First-principles data

compound & symmetry & system & method & remark & E_vac − E_VBM [eV] \\
\hline
zinc beryllium oxide (Zn₂₆BeO₂₇) & F4̄3m & (110)-oriented surface & r2SCAN & - & 6.07 \\
Ba4Ru3O10 & Cmce & (001) surface, ending in half a plane of O over RuO2, from the bulk band edges & HSE06 & - & 5.19 \\
calcium tungsten oxide (Ca₂W₃O₈) & Cm & (223̄)-oriented surface, terminated by W₂O₄ (out of Ca₂W₃O₈) over Ca₂W₃O₈, from the bulk band edges & r²SCAN+U & - & 5.18 \\
Li2Mo2O7 & P-1 & (10-1) surface & r²SCAN+U+rVV10 & - & 7.50 \\
magnesium fluoride & - & (110) film, around 10 angstroms thick, outermost fluorine swapped out for hydrogen & HSE06 & - & 6.64 \\
Ba3Lu4O9 & R32 & (01-12) surface, ending in BaO over O, from the bulk band edges & r2SCAN & - & 3.98 \\
HfSSe & - & neutral antisite Se on the Hf sublattice (next to 2 S and 4 Se) in a sheet, supercell of 36 atoms & HSE06 & - & 6.61 \\
chalcopyrite ZnSiSb₂ & - & (101)-oriented surface & r²SCAN+rVV10 & - & 4.60 \\
barium indium selenide (BaIn₄Se₇) & Pmn2₁ & (100)-oriented surface & r2SCAN & - & 5.06 \\
orthorhombic bismuth fluoride & - & (100)-oriented surface, 16.3 Å thick layer & vdW-DF3-opt1 & - & 7.55 \\
zinc aluminum selenide & I4̄ & (110)-oriented surface, terminated by half a plane of AlSe₂ over ZnAlSe₂, from the bulk band edges & r2SCAN & - & 6.88 \\
YAlGeO₅ & Pbam & (010)-oriented surface, terminated by 2 O over Y, from the bulk band edges & HSE06 & - & 9.14 \\
BaSn(AsO₄)₂ & C2/m & (100)-oriented surface, terminated by O over O, from the bulk band edges & HSE06 & - & 9.94 \\
Ba₅Si₂N₆ & P2₁2₁2₁ & (001)-oriented surface, terminated by Ba over BaN, from the bulk band edges & r2SCAN & The ionisation energy lies outside the usual range, so it may be wrong & 1.28 \\
As4S3Te3 & - & sheet, -3% biaxial strain in its plane & PBEsol & doubtful & 5.66 \\
tin(II) oxide carbodiimide & Pccn & (001)-oriented surface, terminated by half a plane of O over N, from the bulk band edges & HSE06 & - & 5.61 \\
cesium beryllium phosphide (Cs₄BeP₂) & R3̄m & (101̄0)-oriented surface, 8.6 Å thick layer & r2SCAN & - & 1.39 \\
calcium magnesium sulfide (Ca₂MgS₃) & P3̄m1 & (101̄0)-oriented surface, 10.1 Å thick layer & r2SCAN & - & 5.29 \\
CaBAsO5 & C2/c & (001) surface & r2SCAN & - & 6.43 \\
ordered Mg₀.₁₂₅Zn₀.₈₇₅O & P3m1 & (101̄0)-oriented surface, terminated by Zn₂O₂ over Zn₂O₂ and Zn₂O₂, from the bulk band edges & r2SCAN & - & 6.33 \\
GaAl₄N₂P₃ & I4̄m2 & (100)-oriented surface, 7.2 Å thick layer & HISS & - & 5.36 \\
thallium thorium telluride (Tl₂ThTe₃) & C2/m & (001)-oriented surface & r²SCAN+rVV10 & - & 4.41 \\
calcium copper oxide (CaCu₂O₃) & Pmmn & (100)-oriented surface, terminated by CaCu₂O₃ over CaCu₂O₃, from the bulk band edges & HSE06 & - & 5.00 \\
magnesium hydroxyfluoride & Pnma & (100)-oriented surface, terminated by F over Mg, from the bulk band edges & r2SCAN & - & 7.51 \\